Formula & Space group & Functional & Remark & Result \\
\hline
Ca$_{2}$CeHfP$_{4}$ & P2/m & r2SCAN meta-GGA & - & unit-cell volume 182.4 Å³; number of formula units Z 1 \\
MgO & - & PBE+D4 & - & conventional cell volume 75.04 Å³; number of atoms in the cell 8 \\
Ni$_{3}$SeO$_{6}$ & P2$_{1}$/c & PBE+U & - & conventional cell volume 198.6 Å³; number of formula units Z 2 \\
SnSbTe$_{3}$ & P2$_{1}$/m & r²SCAN+rVV10 & - & unit cell volume 323.6 Å³; number of formula units Z 2; volume per atom 32.36 Å³ \\
YPdF$_{7}$ & P2$_{1}$ & r2SCAN meta-GGA & - & unit cell volume 248.6 Å³; number of atoms in the cell 18 \\
In$_{2}$PSb & C2 & PET-OMat-S+D3(BJ) (machine-learned potential) & - & volume of the conventional unit cell 718.4 Å³; number of formula units Z 6; volume per atom 29.93 Å³ \\
HgSnSeTe & R3m & DFT (PBEsol) & - & conventional cell volume (hexagonal axes, 12 atoms) 318.1 Å³; volume per atom 26.51 Å³ \\
SC16 GaAs & - & DFT (PBEsol) & - & unit cell volume 332.7 Å³; number of atoms in the cell 16; volume per atom 20.79 Å³ \\
WReO6 & P4/mmm & DFT-LDA & doubtful & volume of the unit cell 107.2 Å³; number of formula units Z 1 \\
Si2CGe & R3m & r2SCAN meta-GGA & - & unit cell volume (hexagonal axes, 12 atoms) 190.4 Å³; volume per atom 15.87 Å³ \\
Sn$_{2}$SeTe & Cm & MACE-MPA-0 (machine-learned potential) & - & conventional cell volume (24 atoms) 732.4 Å³; volume per atom 30.52 Å³ \\
VWSe4 & P-6m2 & r²SCAN+rVV10 & - & unit cell volume (Z = 1) 123.6 Å³ \\